Compound; Symmetry; Theory; Remark; Highest optical phonon frequency at Γ [cm-1]
LaRhTe (lanthanum rhodium telluride); F-43m, no. 216; DFT-PBEsol; without LO-TO splitting; 157
Ba2LaAg5S6 (barium lanthanum silver sulfide); C2/m, no. 12; DFT (r2SCAN); without LO-TO splitting; 317